{"formula": "VPt2Si3", "sg": "P-4m2", "xc": "DFT-r2SCAN", "cell volume [Å³]": 96.28, "number of formula units Z": 1, "volume per atom [Å³]": 16.05}
{"formula": "AgNbWO6", "sg": "P-421m", "xc": "DFT-PBEsol", "cell volume [Å³]": 228.6, "number of atoms in the cell": 18}
{"formula": "Ni₂GeSi", "sg": "Pmn2₁, No. 31", "xc": "DFT-PBE", "cell volume (8 atoms) [Å³]": 103.8}
{"formula": "Ti4Ir2Si3Ge", "sg": "Imma", "xc": "PET-OMat-S (machine-learned potential)", "cell volume [Å³]": 600.9, "number of formula units Z": 4}
{"formula": "YAlN₂", "sg": "Pna2₁, No. 33", "xc": "DFT-r2SCAN", "cell volume (Z = 4) [Å³]": 219.4}
{"formula": "HfTi₂Si₃", "sg": "Cmmm, No. 65", "xc": "DFT-r2SCAN", "cell volume [Å³]": 185.7, "number of atoms in the cell": 12}
{"formula": "BeAl₁₅Hf₇O₃₆(AsO₄)", "sg": "P1, No. 1", "xc": "r2SCAN0", "cell volume (64 atoms) [Å³]": 696.3}
{"formula": "ScHBrI", "sg": "R3m, No. 160", "xc": "r2SCAN+D3(BJ)", "cell volume (hexagonal axes) [Å³]": 257.7, "number of atoms in the cell": 12}